Calculated properties

r2SCAN run on Ca6Sn2NF in Fm-3m, no. 225, temperature: 300 K finished: cubic forces at classical thermal displacements percent of harmonic = 15, four phonon percent of heat carrying phonons scattering = 16, tunnelling percent of conductivity = 8
r2SCAN run on wollastonite-type CaGeO3 finished: mean on site force constant (Ca) = 131 N/m, mean on site force constant (Ge) = 603 N/m, mean on site force constant (O) = 254 N/m
HISS run on Ru3AlNi2 in P3m1, no. 156 finished: volume = 12.3 Å³ per atom
r²SCAN + spin-orbit coupling run on C13H10N2O3 in P-1, no. 2 finished: valence spin splitting = 0.00 meV, valence spin splitting coefficient α = 0.00 eV Å, conduction spin splitting = 0.00 meV, conduction spin splitting coefficient α = 0.00 eV Å
r2SCAN run on (111)-oriented PrRh3C surface in Pm-3m, no. 221, a half-occupied layer of C termination above PrRh3 finished: outer atoms move out from slab middle (C) = -0.75 Å
r2SCAN run on YNi4Cu8 in I4/mmm finished: bulk modulus = 156 GPa
HSE06 + spin-orbit coupling run on ordered Sr0.5Ca0.5CO3 in Pmc2_1, no. 26, holes finished: highest power factor over relaxation time (300 K) = 14 ×10¹⁰ W/(m K² s), highest power factor over relaxation time (600 K) = 22 ×10¹⁰ W/(m K² s), highest power factor over relaxation time (900 K) = 24 ×10¹⁰ W/(m K² s)
r2SCAN run on half-Heusler HfCoAs, temperature: 600 K finished: frequency below which heat is carried (50%) = 74 cm-1, frequency below which heat is carried (90%) = 192 cm-1
r²SCAN+U run on Ba2MgNpO6 in Fm-3m finished: electrons per atom (filled shells, O 2p) = 4.9, band centre from the valence band top (filled shells, O 2p) = -1.76 eV
HSE06 run on zinc-blende ZnS, H(i)-Al(Zn) pair finished: metastable transition level above valence band (+2/+1) = 2.11 eV, metastable transition level below conduction band (+2/+1) = 1.26 eV, metastable transition level above valence band (+1/0) = 0.62 eV, metastable transition level below conduction band (+1/0) = 2.76 eV
r2SCAN run on ZrIrGa4 in Cmcm, no. 63 finished: electrons per atom (filled shells, Ga 4p) = 2.1, band centre from the Fermi level (filled shells, Ga 4p) = -4.11 eV
r²SCAN + spin-orbit coupling run on 2H-WTe2 in P6_3/mmc, no. 194 (remark: The undoped crystal's own electrons and holes change the coefficient by 10 μV/K or more up to 10¹⁹ per cm³ at 900 K, and the second set's often at heavier doping and lower temperature too. Those values hang on the gap, and on giving electrons and holes the same relaxation time. r2SCAN usually makes a gap too narrow. HSE06 gives these bands a gap of 0.98 eV) finished: undoped Seebeck coefficient (600 K) = -113 μV/K, undoped Seebeck coefficient (900 K) = -115 μV/K
r2SCAN run on Ca2SnF8 in C2/m, no. 12, strained +1.5% in shear between [010] and [001] finished: lowest optical phonon at the zone centre (negative if imaginary) = 109.2 cm⁻¹, mean electronic relative permittivity = 2.166, long-wavelength refractive index (mean over directions) = 1.472
HSE06 run on NaHg2GaO4 in I-42m, no. 121 finished: mean electron mass = 0.20 electron masses
PBEsol run on LaPd4Si in Cmmm finished: reflectance at 589 nm = 60.29 %, refractive index at 589 nm = 2.253, extinction coefficient at 589 nm = 3.480, refractive index at 193 nm = 1.420, extinction coefficient at 193 nm = 1.535
r2SCAN run on Ni2GaO4 in Fd-3m finished: density = 6.07 g/cm³, energy above competing phases = 15 meV/atom, cohesive energy = 4.84 eV/atom, states at Fermi level = 0.45 per eV per atom
r²SCAN+rVV10 run on C4H14Cl2N2O6Zn in C2/c, no. 15 finished: quadrupole coupling size (Zn) = 9.35 MHz, highest NQR line (Zn) = 2.61 MHz, field gradient Vzz (Cl) = 10.4 ×10²¹ V/m², field gradient's asymmetry (Cl) = 0.14, quadrupole coupling size (Cl) = 20.5 MHz, highest NQR line (Cl) = 10.3 MHz
r²SCAN+rVV10 run on TiAl3(101) on a Ge2As2Te5(0001) substrate (remark: this method failed a lab check: work of separation) finished: work of separation = 1.35 J/m²
r2SCAN run on YSc2AgO in P4/mmm, no. 123 finished: shear modulus = 54.1 GPa, Young's modulus = 138 GPa, Poisson ratio = 0.27, density = 5.47 g/cm³, hydrostatic bulk modulus = 99.9 GPa, universal anisotropy index = 0.39
r2SCAN run on Zr3Cu2Zn3 in P-62m, no. 189 finished: colour CIELAB (L*) = 80, colour CIELAB (a*) = -2, colour CIELAB (b*) = 2, colour CIELAB (C*) = 2
r²SCAN+SOC run on Ti2NbGe2 in P4/mbm finished: density of states within about 0.2 eV of the Fermi level = 0.476 states/eV per atom
r²SCANh run on LaGeS3 in P2_1/c, no. 14 finished: electronic permittivity = 6.00, lowest optical vibration at Γ = 64 cm⁻¹, highest vibration at Γ, with the longitudinal shift = 437 cm⁻¹
r2SCAN run on Sc5PdAl4 in P4/mmm, no. 123 finished: unscreened plasma energy of free electrons = 3.28 eV, least unscreened plasma energy over polarisations = 2.37 eV, lowest plasmon = 14.01 eV, plasmonic quality −ε1/ε2 at 633 nm = 0.08, sunlight absorbed by an opaque piece = 43 %, daylight through a 10 nm film = 21 %
r²SCAN+rVV10 run on CuMg2GeSe4 in I-42m, no. 121 finished: wavelength (dip in reflectance) = 690 nm, reflectance (dip in reflectance) = 17 %